DFT results

At the r2SCAN+rVV10 level, HfAu2 (space group I4/mmm) shows a cohesion energy of 5.38 eV/atom.